Simulation summary

Fe7Co (P2/m) / r²SCAN / modulus of elasticity in shear: 71.4 GPa / Young modulus: 190 GPa / Poisson's ratio: 0.33 / crystallographic density Dx: 8.06 g/cc / Ranganathan–Ostoja-Starzewski anisotropy index: 1.2
Sc3N2 (R-3m) / r²SCAN / reflectance trough wavelength: 450 nm / reflectance at the dip: 20 %
PtAg3 (010) surface (C2/m), 8.5 Å film / GGA-PBEsol (remark: doubtful) / density of states N(E) averaged over approximately EF ± 0.2 eV: 0.287 states/eV per atom
cubic scandium(III) fluoride, Ti_Sc center / HSE (remark: further charges may be stable) / (+/0) thermodynamic transition level above the valence band edge: 5.20 eV / (+/0) thermodynamic transition level below the conduction band edge: 3.60 eV / (0/-) thermodynamic transition level above the valence band edge: 8.03 eV / (0/-) thermodynamic transition level below the conduction band edge: 0.77 eV
silver zinc phosphate (P21), F_O center, site 2a at 0.33 0.47 0.16, in equilibrium with the phases into which the crystal would decompose / r2SCAN with HSE06 band edges / energy of formation for net charge +1 with the electron chemical potential at the VBM: -0.51 eV / energy of formation for net charge -1 with the electron chemical potential at the VBM: 5.79 eV
Co5Pd4Ni (P3m1), -1% uniaxial strain along [1-100] / GGA-PBEsol / average transverse strain: 0.307 %
MgBr2(0001)/RbLaSe2(0001) stack / r2SCAN+rVV10 / separation work: 0.118 J/m^2 / shortest nearest-neighbor distance across the interface: 3.33 Å / interfacial dipole: 0.200 eV
CsEr6CI12 (R-3) / r2SCAN+rVV10 (remark: 4f levels left out; 4f moments left out) / band gap pressure coefficient: -42.6 meV/GPa / calculated bandgap volume deformation potential αV: 0.98 eV / calculated derivative of the smallest direct gap with respect to ln V: 0.92 eV / slope of ln(magnetic moment) vs. ln(volume): 0.43 / bulk modulus: 22.9 GPa
ZrCu2Ga (Fm-3m), -1.5% uniaxial strain along [111] / optB88-vdW / average volume per atom: 15.0 Å^3/atom
SrCN2(01-12)/MgSc2S4(110) stack / r2SCAN+rVV10 / separation work: 0.781 J/m^2 / shortest nearest-neighbor distance across the interface: 2.19 Å / interfacial dipole: -0.851 eV
Ba3P3O10Cl (Pca21), on the r2SCAN structure / CAM-B3LYP / calculated smallest valence-to-conduction band separation at the same k-point: 10.10 eV
zinc telluride (P6422), -2% biaxial strain in the (10-10) plane / GW (G0W0 from HSE06) / calculated Eg^dir: 1.500 eV [experiment: unstrained ZnTe (cubic, F-43m): band gap 2.26 eV (300 K)]
C22H24Cl2N2O4 (P-1) / r2SCAN+rVV10 / ΔEf: -0.23 eV/atom
GaCr2VN2 (Cmcm) / r²SCAN / crystallographic density Dx: 6.46 g/cc / crystal binding energy relative to isolated atoms: 4.74 eV/atom / D(EF): 0.208 per eV per atom
HfZrGeC (P-6m2) / r²SCAN / average QTAIM charge of Hf: 1.74 e / average QTAIM charge of Zr: 1.64 e / average QTAIM charge of Ge: -1.18 e / average QTAIM charge of C: -2.21 e
Yb2IrGe2 (C2/m) / r²SCAN / Drude plasma frequency: 2.63 eV / r.m.s. Fermi speed: 1.71 ×10⁵ m/s / ρλ: 20.6 ×10⁻¹⁶ Ω m² / smallest intraband plasma frequency: 1.36 eV / ħω_p (max): 3.79 eV / product of bulk resistivity and mean free path (ρ0λ) along the optimal axis: 11.6 ×10⁻¹⁶ Ω m²
Ga2AlAs3 (C2221) / DD-RSH-CAM / calculated Eg^dir: 1.875 eV
Ti4RhIn3 (P4/mmm) / r²SCAN / maximum sphere-projected spin moment: 0.59 μB
Ca3Y5Se8 (R-3m) / r²SCAN / daylight transmittance of a 10 nm film: 87 % / width of the hyperbolic frequency range: 0.00 eV / absorptive part ε2 of the interband dielectric function averaged from 800 to 2500 nm: 8.1
SrMg(SO4)2 (R-3) / r²SCAN / single-axis rms displacement u_rms (Sr, 0 K): 0.046 Å / single-axis rms displacement u_rms (Mg, 0 K): 0.052 Å / single-axis rms displacement u_rms (S, 0 K): 0.041 Å / single-axis rms displacement u_rms (O, 0 K): 0.060 Å
BaNiCl6 (R-3m) / PBEsol+DMFT / largest local d moment surviving at long times in the paramagnet: 0.020 μB / instantaneous d-shell moment (maximum over sites): 1.169 μB
ZrPt2Se6 (C2/m), +2.4% biaxial strain in the (001) plane, other dimensions held / PET-MAD-S 1.6+D3(BJ) (machine-learned potential) / energy difference ΔE with respect to the unstrained lattice: 7.859 meV per atom / average in-plane stress (σxx + σyy)/2 (tensile > 0): 2.207 GPa
tetragonal perovskite strontium hafnium oxide, +3% biaxial strain in the (001) plane / DD-RSH-CAM / calculated band gap: 6.84 eV [experiment: unstrained SrHfO3 (cubic perovskite, Pm-3m): band gap 6.1 eV]
I41/amd NbBO4(100) on P42/mnm GeO2(110) / r2SCAN+rVV10 with HSE06 band edges / valence band offset Ev(film) − Ev(substrate): -0.24 eV / conduction band offset Ec(film) − Ec(substrate): 0.31 eV